1. ZrHf3C4 (Pmmm), on the lattice of ZrNb3C4: PBEsol λ 0.146, mean free path l$_e$ of conduction electrons at room temperature 30.93 nm